HfZrO$_{4}$ in No. 119 by DFT-PBE => unit cell volume 170.7 Å³, number of atoms in the cell 12, volume per atom 14.22 Å³
WCu$_{2}$Al$_{8}$ in No. 12 by PET-MAD-S 1.6 (machine-learned potential) => conventional cell volume (Z = 2) 321.8 Å³
MnFePtAl in F-43m by DFT (LDA) => unit cell volume 197.7 Å³, number of formula units Z 4
ZnIr$_{2}$Te$_{4}$ in No. 227 by DFT (r2SCAN) => unit-cell volume (56 atoms) 1424 Å³